First-principles data

r2SCAN shifted to the HSE06 gap run on Na3Cr3GeSe8 (space group R-3m) finished: refractive index at long wavelengths = 2.98, electronic permittivity = 8.88, refractive index at 589 nm = 3.68, birefringence at long wavelengths = 0.537, birefringence at 589 nm = 1.043, onset of direct absorption at 1 per μm = 0.71 eV
r2SCAN+rVV10 run on Rb₃Sb₂Br₉ (space group P-3m1) finished: electron mass (in the ab plane) = 0.41 m_e, electron mass (along c) = 0.40 m_e